DFT results

monoclinic La5As4Se [C2/m] / r²SCAN+rVV10 / energy above the convex hull 1 meV atom⁻¹ / cohesive energy (E_coh) 5.58 eV/atom / total density of states (TDOS) at E_F 0.24 per eV per atom / unrenormalised electronic heat capacity coefficient 5.6 mJ/(mol K²) / volumetric mass density 6.11 g/cm3
orthorhombic AlZnRh2Ca2 [Ibam] / r2SCAN / energy above the convex hull 86 meV atom⁻¹ / cohesive energy (E_coh) 3.93 eV/atom / total density of states (TDOS) at E_F 0.43 per eV per atom / unrenormalised electronic heat capacity coefficient 6.12 mJ/(mol K²) / volumetric mass density 5.23 g/cm3
tetragonal Bi2CuCa [P4/nmm] / r²SCAN+rVV10 / energy above the convex hull 74 meV atom⁻¹ / cohesive energy (E_coh) 3.27 eV/atom / total density of states (TDOS) at E_F 0.39 per eV per atom / unrenormalised electronic heat capacity coefficient 3.64 mJ/(mol K²) / volumetric mass density 8.57 g/cm3 / SOC-corrected formation energy -0.410 eV/atom
cubic AmFe4Cu3O12 [Im-3] / r²SCAN+U / energy above the convex hull 43 meV atom⁻¹ / total density of states (TDOS) at E_F 0.61 per eV per atom / unrenormalised electronic heat capacity coefficient 28.8 mJ/(mol K²) / volumetric mass density 6.98 g/cm3 / SOC-corrected formation energy -1.566 eV/atom